First-principles data

At the r2SCAN+rVV10 level, glassy 23.9La2O3-21Ta2O5-29TiO2-26.1GeO2 (mol%) (remark: a learned potential made the glass) shows a harmonic lattice specific heat CV at 100 K of 0.164 J/(g K), a harmonic lattice specific heat CV at 150 K of 0.238 J/(g K), a harmonic lattice specific heat CV at 200 K of 0.294 J/(g K), a harmonic lattice specific heat CV at 250 K of 0.336 J/(g K), a harmonic lattice specific heat CV at room temperature of 0.368 J/(g K) and a harmonic lattice specific heat CV at 400 K of 0.409 J/(g K).